DFT results

crystal & space group & method & volume per atom [Å³ per atom] \\
\hline
IrGe$_2$ & Pnnm & HSE12s & 16.9 \\